DFT (r2SCAN) run on HfO2 (Pca21), Sc on Hf's site next to interstitial H finished: metastable (0/−) defect level above the top of the valence band = 4.79 eV, metastable (−/2−) defect level above the top of the valence band = 2.12 eV
PBE0 run on IGZO (InGaZnO4) (P2/m), missing Ga atom, ordered arrangement of the alloy atoms (remark: the host may rearrange around v_Ga(0); v_Ga can rearrange into a lower defect) finished: metastable (0/−) defect level above the top of the valence band = 2.24 eV
DFT (r2SCAN) run on disilicon dinitride oxide (Si2N2O) (Cmc2_1), F on the O site adjacent to antisite N on the O sublattice finished: metastable (0/−) defect level above the top of the valence band = 4.46 eV
DFT (r2SCAN) run on β-gallia, C on the O site adjacent to Zr on the Ga site finished: metastable (3+/2+) defect level above the top of the valence band = 0.92 eV, metastable (2+/+) defect level above the top of the valence band = 1.09 eV, metastable (+/0) defect level above the top of the valence band = 2.43 eV, metastable (0/−) defect level above the top of the valence band = 2.30 eV
hybrid DFT (HSE06) run on wurtzite aluminum nitride (P6_3mc), O on the N site adjacent to S on the N site finished: metastable (2+/+) defect level above the top of the valence band = 4.30 eV, metastable (2+/+) defect level below the bottom of the conduction band = 1.29 eV, metastable (+/0) defect level above the top of the valence band = 4.29 eV, metastable (+/0) defect level below the bottom of the conduction band = 1.31 eV
PBE0 run on HZO (HfZrO4) (Pc), Si on the Hf site adjacent to W on the Hf site, ordered arrangement of the alloy atoms (remark: some electrons of Si_Hf–W_Hf(-3) may be the host's own) finished: metastable (3−/4−) defect level above the top of the valence band = 5.75 eV
DFT (r2SCAN) run on A-lanthanum(III) oxide, Ge on the La site adjacent to N on the O site (remark: some electrons of Ge_La–N_O(-4) may be the host's own) finished: metastable (3−/4−) defect level above the top of the valence band = 3.69 eV
hybrid DFT (HSE06) run on cuprite dicopper oxide, H in an interstitial position adjacent to H in an interstitial position finished: metastable (0/−) defect level above the top of the valence band = 1.95 eV, metastable (0/−) defect level below the bottom of the conduction band = 0.08 eV
DFT (r2SCAN) run on α-gallium(III) nitride, Ge on the Ga site adjacent to H in an interstitial position finished: metastable (2+/+) defect level above the top of the valence band = 2.26 eV, metastable (+/0) defect level above the top of the valence band = 1.02 eV
hybrid DFT (HSE06) run on B1 magnesia, Al on the Mg site adjacent to H in an interstitial position finished: metastable (2+/+) defect level above the top of the valence band = 5.10 eV, metastable (2+/+) defect level below the bottom of the conduction band = 1.44 eV, metastable (+/0) defect level above the top of the valence band = 3.56 eV, metastable (+/0) defect level below the bottom of the conduction band = 2.98 eV
DFT (r2SCAN) run on wurtzite zinc(II) oxide (P6_3mc), Ag on the Zn site adjacent to S on the O site finished: metastable (+/0) defect level above the top of the valence band = -0.05 eV
hybrid DFT (HSE06) run on sapphire (aluminium oxide), F on the O site adjacent to N on the O site finished: metastable (−/2−) defect level above the top of the valence band = 7.24 eV, metastable (−/2−) defect level below the bottom of the conduction band = 0.87 eV
DFT (r2SCAN) run on ZB gallium(III) arsenide, Se on the As site adjacent to H in an interstitial position finished: metastable (2+/+) defect level above the top of the valence band = 0.67 eV
hybrid DFT (HSE06) run on CaF2 (Fm-3m), Y on Ca's site finished: metastable (+/0) defect level above the top of the valence band = 8.88 eV, metastable (+/0) defect level below the bottom of the conduction band = 0.57 eV
hybrid DFT (HSE06) run on zinc-blende ZnSe, Cl on the Se site adjacent to Cl on the Se site (remark: the host may rearrange around Cl_Se–Cl_Se(0)) finished: metastable (+/0) defect level above the top of the valence band = 1.72 eV, metastable (+/0) defect level below the bottom of the conduction band = 0.69 eV
hybrid DFT (HSE06) run on anatase titania, N on the O site adjacent to H in an interstitial position (remark: the host may rearrange around N_O–H_i(+8); N_O–H_i(+8) may not be converged) finished: metastable (8+/7+) defect level above the top of the valence band = 1.76 eV, metastable (8+/7+) defect level below the bottom of the conduction band = 1.89 eV
hybrid DFT (HSE06) run on rutile stannic oxide, Sb on the Sn site adjacent to a missing Sn atom (remark: Sb_Sn–v_Sn can rearrange into a lower defect) finished: metastable (−/2−) defect level above the top of the valence band = 1.70 eV, metastable (−/2−) defect level below the bottom of the conduction band = 1.14 eV
hybrid DFT (HSE06) run on 4H-silicon carbide, B on the C site adjacent to the C self-interstitial (remark: B_C–C_i(+1) has rearranged away from the named sites) finished: metastable (+/0) defect level above the top of the valence band = 3.01 eV, metastable (+/0) defect level below the bottom of the conduction band = 0.13 eV
DFT (r2SCAN) run on hexagonal germanium oxide, Hf on the Ge site adjacent to H in an interstitial position (remark: the host may rearrange around Hf_Ge–H_i(-1)) finished: metastable (0/−) defect level above the top of the valence band = 2.99 eV
hybrid DFT (HSE06) run on low quartz (silicon dioxide), As on the Si site adjacent to the O self-interstitial (remark: the host may rearrange around As_Si–O_i(-3); As_Si–O_i(-3) may not be converged) finished: metastable (2−/3−) defect level above the top of the valence band = 6.25 eV, metastable (2−/3−) defect level below the bottom of the conduction band = 1.53 eV
DFT (r2SCAN) run on zinc-blende cadmium telluride (F-43m), Br on the Te site adjacent to a missing Cd atom finished: metastable (0/−) defect level above the top of the valence band = 0.11 eV
hybrid DFT (HSE06) run on m-zirconium oxide, Ba on the Zr site finished: metastable (−/2−) defect level above the top of the valence band = 1.44 eV, metastable (−/2−) defect level below the bottom of the conduction band = 3.76 eV